hexagonal SmPt₂Zn₃ (P6/mmm) | RPBE (remark: +3.05 eV on another face) | RPBE adsorption energy of C: 2.52 eV